Within r2SCAN+D3(BJ)-ATM, Cd3HgS4 (R3m) is found to have a volume of the unit cell (hexagonal axes, 24 atoms) of 606.0 Å³.
CsKHf2Te4 (Pm) was studied in DFT (PBEsol), where its unit-cell volume (8 atoms) equals 251.0 Å³.
Within r2SCAN meta-GGA, Cu24CoSn4W3S32 (I-42m) is found to have a cell volume V (128 atoms) of 2380 Å³.
Within HSE06 hybrid DFT, Li4Al2GaBSe8 (C2) is found to have a unit-cell volume of 696.8 Å³ and a number of atoms in the cell of 32.
Within r2SCAN meta-GGA, K2Na2LiIn5O10 (R-3m) is found to have a volume of the unit cell (hexagonal axes, 60 atoms) of 774.0 Å³.
Cr3Ge (P63/mmc) was studied in DFT (PBEsol), where its conventional cell volume (Z = 2) equals 94.62 Å³.
alpha-titanium trichloride (R-3) was studied in DFT-LDA, where its unit cell volume (hexagonal axes, 24 atoms) equals 491.1 Å³.
Within LAK, K2Na2OSe (P4mm) is found to have a volume of the unit cell of 134.6 Å³ and a number of formula units Z of 1.
Sr2SbBr (R-3m) was studied in r2SCAN+rVV10, where its volume of the conventional unit cell (hexagonal axes, Z = 3) equals 433.2 Å³ and its volume per atom equals 36.10 Å³.
Within r2SCAN meta-GGA, Sr2In2Sn3 (C2/m) is found to have a cell volume of 425.6 Å³ and a number of atoms in the cell of 14.
Re2Te3Se (P-1) was studied in r2SCAN+rVV10, where its unit cell volume equals 297.1 Å³ and its number of formula units Z equals 2.
Within r2SCAN meta-GGA, LaAu2ThN2 (P4mm) is found to have a unit cell volume (Z = 1) of 129.7 Å³ and a volume per atom of 21.62 Å³.
Within PET-OMat-S (machine-learned potential), rubidium hexaiodopalladate (Fm-3m) is found to have a cell volume of 1500 Å³, a number of formula units Z of 4 and a volume per atom of 41.66 Å³.
YScN2 (P3m1) was studied in DFT (PBEsol), where its cell volume V (Z = 1) equals 60.49 Å³ and its volume per atom equals 15.12 Å³.
Fe4Co3Ni (Cmmm) was studied in DFT (PBE), where its unit cell volume (16 atoms) equals 185.5 Å³.
Within HSE06 hybrid DFT, Mn2FeSn (F-43m) is found to have a conventional cell volume of 273.0 Å³ and a number of atoms in the cell of 16.
Within r2SCAN+D3(BJ), TiSn3S6Te2 (P3m1) is found to have a unit cell volume (12 atoms) of 290.8 Å³.
CaSrNF (R3m) was studied in SevenNet-0 (machine-learned potential), where its volume of the conventional unit cell (hexagonal axes) equals 212.4 Å³, its number of formula units Z equals 3 and its volume per atom equals 17.70 Å³.
AlTi2C (Cmmm) was studied in PET-OMat-S (machine-learned potential), where its cell volume V equals 112.3 Å³ and its number of atoms in the cell equals 8.
Within DFT-LDA, InOCl (Pmmn) is found to have a cell volume (Z = 2) of 111.4 Å³.
ZrWO4 (I41/amd) was studied in DFT (PBEsol), where its volume of the conventional unit cell equals 246.3 Å³, its number of atoms in the cell equals 24 and its volume per atom equals 10.26 Å³.
LiYPtSi (F-43m) was studied in DFT (PBEsol), where its cell volume (16 atoms) equals 259.9 Å³ and its volume per atom equals 16.25 Å³.
Within DFT (PBE), MgZnSnSiO6 (R3) is found to have a volume of the unit cell (hexagonal axes) of 311.1 Å³, a number of formula units Z of 3 and a volume per atom of 10.37 Å³.
Y3Te2Se2 (C2/m) was studied in r2SCAN+rVV10, where its unit cell volume equals 410.3 Å³, its number of formula units Z equals 2 and its volume per atom equals 29.31 Å³.
CaCo2Zn3 (P6/mmm) was studied in r2SCAN meta-GGA, where its unit-cell volume equals 96.24 Å³, its number of atoms in the cell equals 6 and its volume per atom equals 16.04 Å³.
Within r2SCAN meta-GGA, HfIrCuSn (F-43m) is found to have a volume of the conventional unit cell (16 atoms) of 266.6 Å³.
Hf3TaC2N2 (P4/mmm) was studied in DFT (PBEsol), where its cell volume V equals 91.91 Å³, its number of formula units Z equals 1 and its volume per atom equals 11.49 Å³.
Within r2SCAN+rVV10, Tl2In10Sn3Te19 (C2) is found to have a unit cell volume of 2448 Å³ and a number of formula units Z of 2.
Ca2AsH (P-3m1) was studied in HSE06 hybrid DFT, where its cell volume V equals 102.9 Å³, its number of formula units Z equals 1 and its volume per atom equals 25.73 Å³.
MnRu15ZnGe15 (R3) was studied in r2SCANh, where its volume of the unit cell (hexagonal axes) equals 1356 Å³ and its number of formula units Z equals 3.
Within r2SCAN meta-GGA, Sr2Fe3O6Te (I-42m) is found to have a volume of the conventional unit cell of 975.8 Å³ and a number of atoms in the cell of 48.
Within DFT (PBEsol), Ga2NAs (P3m1) is found to have a conventional cell volume of 132.6 Å³, a number of atoms in the cell of 8 and a volume per atom of 16.58 Å³.